At the r2SCAN level, monoclinic O$_{3}$Y$_{2}$ (space group C2/m) shows a valence band edge slope dE_v/dT at 300 K with fixed lattice parameters of 0.36 meV/K, a zero-point renormalization of the valence band maximum at fixed lattice parameters of 283 meV and a phonon-induced shift of the valence band top at T = 300 K in a fixed cell of 335 meV.
At the r2SCAN level, t-Te shows a slope of the CB edge energy vs. temperature at T = 300 K in a fixed cell of -0.21 meV/K, a ZPR_c at fixed lattice constants of -14 meV and a conduction band edge shift at 300 K (fixed lattice) of -65 meV.